DFT results

compound & symmetry & method & states at Fermi level with spin-orbit coupling [per eV per atom] & cohesive energy with spin-orbit coupling [eV/atom] \\
\hline
cubic V-Ni-Pt compound V$_6$NiPt & Pm$\bar{3}$, cubic & DFT-r2SCAN & 1.09 & 5.02 \\